DFT results

Formula; Symmetry; Case; Method; Result
MgAlO5P; P2_1/c; at a temperature of 300 K; r2SCAN; "median mean free path of heat-carrying phonons 72 nm; v_median of heat-carrying phonons 3.8 km/s; median heat-carrier lifetime 16 ps"
WMgYNaO6; P2_1; at a temperature of 300 K; r2SCAN; "median mean free path of heat-carrying phonons 50 nm; v_median of heat-carrying phonons 3.1 km/s; median heat-carrier lifetime 13 ps"
InAlBAs3; Pmn21; on the lattice of InAlBP3; B1WC; computed energy band gap 0.9 eV
MgPtSi; Pnma; (001) surface, ending in Mg over Si; r2SCAN; outward relaxation of surface Mg atoms relative to the slab center -0.19 Å